Q: What does r²SCAN+U give for Tl2NiRh3F12 [R-3m]?
A: The local magnetic moment on Ni is 1.74 Bohr magnetons and the local magnetic moment on Rh is -0.24 Bohr magnetons.

Task: estimate the DFT (r2SCAN) result for Co2Ir [C2/m].
Answer: local magnetic moment on Ir 0.57 Bohr magnetons

Task: estimate the DFT (r2SCAN) result for La$_4$CoPd [No. 15].
Answer: local magnetic moment on Co 0.04 Bohr magnetons

Q: What does DFT (r2SCAN) give for ordered W$_{0.5}$Mo$_{0.5}$Ni$_7$ [No. 123]?
A: The local magnetic moment on W is -0.06 Bohr magnetons and the local magnetic moment on Mo is -0.05 Bohr magnetons.

Q: What does DFT (r2SCAN) give for Ba2Cu2US5 [C2/m]?
A: The local magnetic moment on U is 1.93 Bohr magnetons.

Task: estimate the DFT (r2SCAN) result for VPd14Sn [P4/mmm].
Answer: local magnetic moment on V 1.72 Bohr magnetons

Task: estimate the DFT (r2SCAN) result for NiPt$_5$ [No. 189].
Answer: local magnetic moment on Ni 1.12 Bohr magnetons

Task: estimate the DFT (r2SCAN) result for Sr$_4$Th$_3$UN$_8$ [No. 166].
Answer: local magnetic moment on U 1.04 Bohr magnetons